Calculated properties

r²SCAN gives La2RhAu (P21/m) a magnetic moment per formula unit of 0.00 μB.

HSEsol predicts that AlB2-type CrB₂ (remark: other calculations of this phase find no net moment) has a magnetic moment per formula unit of 2.23 μB.

r²SCAN gives Th2Rh3Ge (P63/mmc) a magnetic moment per formula unit of 0.00 μB.

v2-sregTM gives MnSn2 (I4/mcm) (remark: other calculations of this phase find no net moment) a magnetic moment per formula unit of 2.15 μB.

LDA gives VSnS₃Se (Cm, monoclinic) (remark: another spin order may be lower) a magnetic moment per formula unit of 0.59 μB.

HSE predicts that InGaTeO₆ (P321, trigonal) has a magnetic moment per formula unit of 0.00 μB.

TM gives Fe₃Co₃Pt₂Ni₂ (P4mm, tetragonal) (remark: another spin order may be lower) a magnetic moment per formula unit of 15.81 μB.

PBE+U predicts that MgGdPb (Pnma, orthorhombic) (remark: another spin order may be lower) has a magnetic moment per formula unit of 7.69 μB.

OFR2 predicts that TiFeNiAl (F4̄3m, cubic) (remark: other calculations of this phase find no net moment) has a magnetic moment per formula unit of 0.98 μB.

r²SCAN+rVV10 predicts that Sr₂ZnGeS₅ (P2₁/c, monoclinic) has a magnetic moment per formula unit of 0.00 μB.

r²SCAN+rVV10 predicts that CaMnBi₂ (P4/nmm, tetragonal) has a magnetic moment per formula unit of 0.00 μB.

GGA-PBE gives CoCu (P6̄m2, hexagonal) a magnetic moment per formula unit of 1.66 μB.

r²SCANh predicts that SbB₃O₆ (C2, monoclinic) has a magnetic moment per formula unit of 0.00 μB.

PBEsol+SOC predicts that Na₄NpO₅ (I4/m, tetragonal) (remark: other calculations of this phase find no net moment) has a magnetic moment per formula unit of 0.81 μB.

GGA-PBEsol predicts that Ta₆WCo₅ (Immm, orthorhombic) (remark: not the ground state) has a magnetic moment per formula unit of 7.48 μB.

r²SCAN gives Ti7Ni3 (P63mc) a magnetic moment per formula unit of 0.00 μB.

r²SCAN predicts that ZrTa₂N (P4/nmm, tetragonal) has a magnetic moment per formula unit of 0.00 μB.

r²SCAN+U predicts that CuVF₆ (P4/mmm, tetragonal) has a magnetic moment per formula unit of 0.00 μB.

r²SCAN gives Li2MnSnSe4 (I-4) a magnetic moment per formula unit of 0.00 μB.

r²SCAN gives TlMnS₂ (C2/m, monoclinic) a magnetic moment per formula unit of 0.00 μB.

r²SCAN+rVV10 gives Hf₂O₃Se (R3̄m, rhombohedral) a magnetic moment per formula unit of 0.00 μB.

r²SCAN predicts that Ti₃NiO (Cmcm, orthorhombic) has a magnetic moment per formula unit of 0.00 μB.

r²SCAN+U predicts that CoMnO2(BO3) (P21/c) has a magnetic moment per formula unit of 0.00 μB.

PW91 gives NiAs-type MnAs a magnetic moment per formula unit of 2.77 μB.

r²SCAN+rVV10 gives florenskyite (TiFeP) a magnetic moment per formula unit of 0.00 μB.

r²SCAN gives AcScSe₂ (R3m, rhombohedral) a magnetic moment per formula unit of 0.00 μB.

optPBE-vdW predicts that NpAs (Fm3̄m, cubic) has a magnetic moment per formula unit of 3.89 μB.

r²SCAN+U predicts that CaNiGe₂O₆ (C2/c, monoclinic) has a magnetic moment per formula unit of 0.00 μB.

r²SCANh predicts that Lu₂CdO₄ (Fd3̄m, cubic) has a magnetic moment per formula unit of 0.00 μB.

HSE predicts that KCdI (P4/nmm, tetragonal) has a magnetic moment per formula unit of 0.00 μB.

LDA predicts that MnNi4Si6 (I-42m) (remark: another spin order may be lower) has a magnetic moment per formula unit of 3.41 μB.

GGA-PBEsol predicts that Fe₂Sb (P4/nmm, tetragonal) (remark: other calculations of this phase find no net moment) has a magnetic moment per formula unit of 4.44 μB.